Simulation summary

crystal	space group	system	functional	remark	result
trigonal CsDy(SO4)2	#147	-	r2SCAN	-	CB1–CB2 separation 0.12 eV; mh* 11 m₀; mh* (DOS) 19 m₀; valence-band effective DOS at 300 K 2.1e+21 cm^-3
hexagonal Zr2FeAl3	#194	-	HSE06	not the ground state; doubtful	maximum atom-resolved spin moment 3.194 μ_B
ilmenite-type ZnTiO3	-	V_O	r²SCAN with HSE06 band edges	further charges may be stable	ε(+2/0) − Ev 3.33 eV; Ec − ε(+2/0) 1.44 eV
orthorhombic NaLiZnP2O7	#20	-	r²SCAN + SOC	-	VB spin splitting 0.00 meV; conduction-band spin splitting 0.00 meV
Zr2Ti4In3N3	C2/c	-	r2SCAN	-	Zr 4d PDOS at EF (states/eV/Zr atom) 0.53; Ti 3d PDOS at EF (states/eV/Ti atom) 0.92; In 5s PDOS at EF (states/eV/In atom) 0.015; In 5p PDOS at EF (states/eV/In atom) 0.14; N 2p PDOS at EF (states/eV/N atom) 0.043
cuspidine-type Pr4Ga2O9	-	V_O, site 4e at 0.42 0.0 0.11	r²SCAN with HSE06 band edges	further charges may be stable; 4f levels left out	ε(+2/+1) − Ev 3.46 eV; Ec − ε(+2/+1) 1.69 eV; ε(+1/0) − Ev 4.43 eV; Ec − ε(+1/0) 0.72 eV
PtSSe	R-3m	+3.6% shear strain between [1-100] and [0001]	HSE06+D3(BJ)	-	calculated E_gap 0.2 eV
trigonal RbTlClF	#156	-	HSE06	-	calculated minimum direct energy gap 4.74 eV; calculated SOC-corrected band gap 4.43 eV; calculated lowest direct bandgap including spin-orbit interaction 4.52 eV
monoclinic La4YN4	#12	-	r2SCAN	-	number of electrons outside the atoms per formula unit 0.18
Ni3ZnB2	C2/m	(001) surface, ending in Zn over Ni	r2SCAN	-	directionally averaged tensile surface stress 1.4 N/m
monoclinic SnGeS3	#14	Al_Ge	r²SCAN+rVV10 with HSE06 band edges	further charges may be stable	ε(0/−1) − Ev 0.20 eV; Ec − ε(0/−1) 1.97 eV
trigonal LiPdGaF6	#163	-	r2SCAN	-	pressure derivative of the band gap 7.2 meV/GPa; calculated band-gap deformation potential dE_g/d ln V -0.62 eV; calculated rate of change of the minimum vertical gap with the natural logarithm of volume -0.55 eV; logarithmic volume derivative of the magnetic moment -0.01; hydrostatic bulk modulus 85.7 GPa